Calculated properties

Hg₂GeO₄ (Fddd), La replacing Hg; hybrid DFT (HSE06); transition level above valence band (+1/0): 2.24 eV; transition level below conduction band (+1/0): 0.04 eV
WMoCrC3 (P3m1); DFT-PBEsol; elastic constant C33: 892.8 GPa; elastic constant C44: 284.4 GPa; Poisson's ratio (Hill average): 0.219; longitudinal speed of sound in a polycrystal: 8.248 km/s; transverse speed of sound in a polycrystal: 4.946 km/s; elastic Debye temperature: 767.2 K
CdZn3W4O16 (P2); DFT-PBEsol; shear modulus (Hill average): 46.79 GPa; Young's modulus (Hill average): 126.9 GPa; Poisson's ratio (Hill average): 0.356; longitudinal speed of sound in a polycrystal: 5.126 km/s; transverse speed of sound in a polycrystal: 2.425 km/s
Ni2CuSn (Fm-3m), +1.5% uniaxial strain along [001], other dimensions held; DFT (r2SCAN); mean distance to the nearest neighbour: 2.577 Å; shortest distance from Cu to its first shell of neighbours: 2.577 Å; longest distance from Cu to its first shell of neighbours: 2.577 Å
Mo₂MnB₂ (molybdenum manganese boride) (P4/mbm), double counting: fixed, kelvin: 600; PBEsol+DMFT at 600 K with a fixed double counting; magnetic ions' share of the states at the poorer edge of the gap by DMFT, taken as 0 if there is no gap or a wide band sets it: 0.00 %
K₂Li₂UTe₄ (potassium lithium uranium telluride) (C2/m); r2SCAN+rVV10; electron mass (at 3° from a): 2.4 m_e; electron mass (at 3° from the normal to the ab plane): 15 m_e; electron mass (along b): 16 m_e
NbNi2Si (Fm-3m); SevenNet-0 (machine-learned potential); energy of formation: -0.37 eV per atom
Tl₂Ca(SeO₃)₂ (C2/m); r2SCAN+rVV10; volume: 17.4 Å³ per atom
Sc₃In₃ZrSe₈ (scandium indium zirconium selenide) (R3̄m), Nb replacing Zr, under the most favorable growth conditions for the defect; r2SCAN+rVV10 with HSE06 band edges (remark: further charges may be stable); formation energy with Fermi level at valence band top (charge -1): 1.03 eV; formation energy with Fermi level at valence band top (charge -2): 1.23 eV
Ge₂Ga₂S₅ (P3̄m1); TASK; density of states within about 0.2 eV of the Fermi level: 0.082 states/eV per atom
trigonal TiS₂(0001) on hexagonal WSe₂(0001); r2SCAN+rVV10 with HSE06 band edges; valence offset (film less substrate): -0.0306 eV; conduction offset (film less substrate): -0.832 eV
In3Al3P5As (Cm); hybrid DFT (HSE06); calculated band gap: 2.24 eV
D024 HfPd₃ (P6₃/mmc); r2SCAN + SOC (remark: The undoped crystal's own electrons and holes change the coefficient by 10 μV/K or more up to 10²¹ per cm³ at 300 K, up to 10²¹ at 600 K and up to 10²¹ at 900 K, and the second set's often at heavier doping and lower temperature too. Those values hang on the overlap, and on giving electrons and holes the same relaxation time. HSE06 gives these bands no gap); undoped Seebeck coefficient (300 K): 2 μV/K; undoped Seebeck coefficient (600 K): 4 μV/K; undoped Seebeck coefficient (900 K): 7 μV/K
Cd2GaPN4 (Pmn21); r2SCAN+rVV10; calculated smallest direct gap: 1.080 eV
CsBrF₆ (cesium hexafluorobromate) (R3̄m), (112̄0) biaxial strain, ε = +0.75%; DFT-PBEsol; lowest optical phonon at the zone centre (negative if imaginary): 20.45 cm⁻¹
Pd₆AgSb (palladium silver antimonide) (P4/mmm), neutral interstitial O, periodic cell with 32 atoms; r2SCAN+rVV10; density of states within about 0.4 eV of the Fermi level: 0.677 states/eV per atom